Calculated properties

MgSnSb2 (I-42d)
functional: r2SCAN meta-GGA
band gap's slope at 300 K (by vibrations at a fixed lattice): -0.36 meV/K
band gap's zero point shift (by vibrations at a fixed lattice): -27 meV
band gap's shift at 300 K (by vibrations at a fixed lattice): -115 meV

trigonal Ge3 O8 Si1 (P3<sub>2</sub>21)
functional: r2SCAN meta-GGA
band gap's slope at 300 K: -1.24 meV/K
band gap's zero point shift: -700 meV
band gap's shift at 300 K: -935 meV
band gap's change from 0 to 300 K: -235 meV
mean electronic permittivity: 2.80